Calculated properties

Q: What does r2SCAN+rVV10 give for In4As3Te in I-42m, No. 121?
A: The principal component of the electric field gradient at the indium site is 11.1 ×10²¹ V/m², the asymmetry parameter of the electric field gradient at In is 0.01, the magnitude of e²qQ/h at the In site is 207 MHz and the highest ν_NQR(In) is 34.6 MHz.